Calculated properties

crystal  symmetry  method  largest atomic moment [μB]  magnetisation [T]  lead of parallel spins over the best other order [meV per magnetic atom]
monoclinic Ga3 Li1 Ni8 O16  C2  DFT (r2SCAN)  1.67  0.09  -62